Simulation summary

1. non-crystalline SiCN (atomic ratio Si:C:N = 42:42:16, ρ = 2.716 g/cm³): r²SCAN+rVV10 (remark: a learned potential made the glass) vibrational entropy S_vib at 300 K 1.23 k_B per atom, ZPVE 107 meV atom⁻¹
2. amorphous Hf48La29Al23 oxide: r²SCAN+rVV10 (remark: a learned potential made the glass) vibrational entropy S_vib at 300 K 2.48 k_B per atom, ZPVE 67.5 meV atom⁻¹
3. non-crystalline ZrLaNbYOx (Zr:La:Nb:Y = 36:26:23:15): r²SCAN+rVV10 (remark: a learned potential made the glass) vibrational entropy S_vib at 300 K 2.51 k_B per atom, ZPVE 63.9 meV atom⁻¹
4. non-crystalline Al-Hf-O-N (cation ratio Al:Hf = 54:46, N/(N+O) = 0.17): r²SCAN+rVV10 (remark: a learned potential made the glass) vibrational entropy S_vib at 300 K 2.01 k_B per atom, ZPVE 79.6 meV atom⁻¹
5. non-crystalline Ge–Te–Se (27 at.% Ge, 28 at.% Te and 45 at.% Se): r²SCAN+rVV10 (remark: a learned potential made the glass) vibrational entropy S_vib at 300 K 5.17 k_B per atom, ZPVE 25.4 meV atom⁻¹
6. a-Fe–Hf–B (59 at.% Fe, 9 at.% Hf and 32 at.% B): r2SCAN (remark: a learned potential made the glass) vibrational entropy S_vib at 300 K 2.80 k_B per atom, ZPVE 55.9 meV atom⁻¹
7. non-crystalline ZrNbOx (Zr:Nb = 61:39): r²SCAN+rVV10 (remark: a learned potential made the glass) vibrational entropy S_vib at 300 K 2.25 k_B per atom, ZPVE 70.2 meV atom⁻¹
8. amorphous Ge24Se54Te22: r²SCAN+rVV10 (remark: a learned potential made the glass) vibrational entropy S_vib at 300 K 5.11 k_B per atom, ZPVE 25.8 meV atom⁻¹
9. amorphous Cu62Y38: r2SCAN (remark: a learned potential made the glass) vibrational entropy S_vib at 300 K 4.83 k_B per atom, ZPVE 23.7 meV atom⁻¹
10. amorphous Sb35Ge13Se27Te25: r²SCAN+rVV10 (remark: a learned potential made the glass) vibrational entropy S_vib at 300 K 5.58 k_B per atom, ZPVE 20.5 meV atom⁻¹
11. non-crystalline As–Sb–Se (19 at.% As, 42 at.% Sb and 39 at.% Se): r²SCAN+rVV10 (remark: a learned potential made the glass) vibrational entropy S_vib at 300 K 5.33 k_B per atom, ZPVE 22.2 meV atom⁻¹
12. non-crystalline As–Te (22 at.% As and 78 at.% Te): r²SCAN+rVV10 (remark: a learned potential made the glass) vibrational entropy S_vib at 300 K 5.98 k_B per atom, ZPVE 18.2 meV atom⁻¹
13. amorphous Si43Y26Zr24B7 oxide: r²SCAN+rVV10 (remark: a learned potential made the glass) vibrational entropy S_vib at 300 K 2.03 k_B per atom, ZPVE 86.3 meV atom⁻¹
14. non-crystalline Si-Mg-O-N (cation ratio Si:Mg = 91:9, N/(N+O) = 0.6): r²SCAN+rVV10 (remark: a learned potential made the glass) vibrational entropy S_vib at 300 K 1.38 k_B per atom, ZPVE 107 meV atom⁻¹
15. non-crystalline Si-Ca-O-N (cation ratio Si:Ca = 76:24, N/(N+O) = 0.18): r²SCAN+rVV10 (remark: a learned potential made the glass) vibrational entropy S_vib at 300 K 1.77 k_B per atom, ZPVE 97.1 meV atom⁻¹
16. non-crystalline Si-Al-O-N (cation ratio Si:Al = 63:37, N/(N+O) = 0.37): r²SCAN+rVV10 (remark: a learned potential made the glass) vibrational entropy S_vib at 300 K 1.46 k_B per atom, ZPVE 103 meV atom⁻¹